DFT results

1. Ra2PoF8 (No. 44): r2SCAN with spin–orbit coupling spin splitting of the valence band 16 meV, spin splitting Δ_CB 18 meV, spin-splitting parameter α of the conduction band 0.22 eV Å
2. Zr2CoIrBi2 (Pm): r2SCAN with spin–orbit coupling spin splitting of the valence band 0.00 meV, spin-splitting coefficient α_VB 0.05 eV Å, spin splitting Δ_CB 24 meV, spin-splitting parameter α of the conduction band 0.27 eV Å
3. TiK3S3 (No. 12): r2SCAN with spin–orbit coupling spin splitting of the valence band 0.00 meV, spin-splitting coefficient α_VB 0.00 eV Å, spin splitting Δ_CB 0.00 meV, spin-splitting parameter α of the conduction band 0.00 eV Å
4. Ag2RbPS4 (No. 121): r2SCAN with spin–orbit coupling spin splitting of the valence band 0.00 meV, spin splitting Δ_CB 0.00 meV
5. LiSr3Be3B3O9F4 (No. 160): r2SCAN with spin–orbit coupling spin splitting of the valence band 0.00 meV, spin splitting Δ_CB 0.00 meV
6. ZnAgBr3 (No. 12): r2SCAN with spin–orbit coupling spin splitting of the valence band 0.00 meV, spin-splitting coefficient α_VB 0.00 eV Å, spin splitting Δ_CB 0.00 meV, spin-splitting parameter α of the conduction band 0.00 eV Å
7. NpSr4N5 (No. 79): r2SCAN with spin–orbit coupling spin splitting of the valence band 2 meV, spin-splitting coefficient α_VB 0.07 eV Å, spin splitting Δ_CB 12 meV
8. YLaRb2Te4 (No. 10): r2SCAN with spin–orbit coupling spin splitting of the valence band 0.00 meV, spin-splitting coefficient α_VB 0.00 eV Å, spin splitting Δ_CB 0.00 meV, spin-splitting parameter α of the conduction band 0.00 eV Å
9. NbCuO3 (No. 62): r2SCAN with spin–orbit coupling spin splitting of the valence band 0.00 meV, spin-splitting coefficient α_VB 0.00 eV Å, spin splitting Δ_CB 0.00 meV, spin-splitting parameter α of the conduction band 0.00 eV Å
10. CaBaNa2Cl6 (No. 146): r2SCAN with spin–orbit coupling spin splitting of the valence band 0.00 meV, spin splitting Δ_CB 0.00 meV
11. CsRbSr2Bi2 (P4mm): r2SCAN with spin–orbit coupling spin splitting of the valence band 0.00 meV, spin splitting Δ_CB 0.00 meV, spin-splitting parameter α of the conduction band 0.21 eV Å
12. zinc azide (No. 14): r2SCAN with spin–orbit coupling spin splitting of the valence band 0.00 meV, spin-splitting coefficient α_VB 0.00 eV Å, spin splitting Δ_CB 0.00 meV, spin-splitting parameter α of the conduction band 0.00 eV Å
13. cesium tetraperoxotantalate (No. 121): r2SCAN with spin–orbit coupling spin splitting of the valence band 0.00 meV, spin splitting Δ_CB 0.00 meV
14. Al2RaSi2O8 (No. 147): r2SCAN with spin–orbit coupling spin splitting of the valence band 0.00 meV, spin-splitting coefficient α_VB 0.00 eV Å, spin splitting Δ_CB 0.00 meV, spin-splitting parameter α of the conduction band 0.00 eV Å
15. AuNaKP (No. 11): r2SCAN with spin–orbit coupling spin splitting of the valence band 0.00 meV, spin-splitting coefficient α_VB 0.00 eV Å, spin splitting Δ_CB 0.00 meV, spin-splitting parameter α of the conduction band 0.00 eV Å
16. Ba2VO7P (No. 8): r2SCAN with spin–orbit coupling spin splitting of the valence band 0.00 meV, spin splitting Δ_CB 0.00 meV
17. H5BNCl (No. 36): r2SCAN with spin–orbit coupling spin splitting of the valence band 0.00 meV, spin splitting Δ_CB 0.00 meV
18. RbLiB2Br8 (R-3): r2SCAN with spin–orbit coupling spin splitting of the valence band 0.00 meV, spin-splitting coefficient α_VB 0.00 eV Å, spin splitting Δ_CB 0.00 meV, spin-splitting parameter α of the conduction band 0.00 eV Å
19. NbInF6 (No. 148): r2SCAN with spin–orbit coupling spin splitting of the valence band 0.00 meV, spin-splitting coefficient α_VB 0.00 eV Å, CB split-off energy 0.13 eV, spin splitting Δ_CB 0.00 meV, spin-splitting parameter α of the conduction band 0.00 eV Å
20. AlY3O6 (No. 36): r2SCAN with spin–orbit coupling spin splitting of the valence band 1 meV, spin splitting Δ_CB 0.00 meV
21. Mg2K3AsO6 (No. 12): r2SCAN with spin–orbit coupling spin splitting of the valence band 0.00 meV, spin-splitting coefficient α_VB 0.00 eV Å, spin splitting Δ_CB 0.00 meV, spin-splitting parameter α of the conduction band 0.00 eV Å
22. Li4NI (No. 57): r2SCAN with spin–orbit coupling spin splitting of the valence band 0.00 meV, spin-splitting coefficient α_VB 0.00 eV Å, spin splitting Δ_CB 0.00 meV, spin-splitting parameter α of the conduction band 0.00 eV Å
23. SrSe2 (No. 140): r2SCAN with spin–orbit coupling spin splitting of the valence band 0.00 meV, spin-splitting coefficient α_VB 0.00 eV Å, spin splitting Δ_CB 0.00 meV, spin-splitting parameter α of the conduction band 0.00 eV Å
24. Rb2PdN2O4Cl2 (No. 64): r2SCAN with spin–orbit coupling spin splitting of the valence band 0.00 meV, spin-splitting coefficient α_VB 0.00 eV Å, spin splitting Δ_CB 0.00 meV, spin-splitting parameter α of the conduction band 0.00 eV Å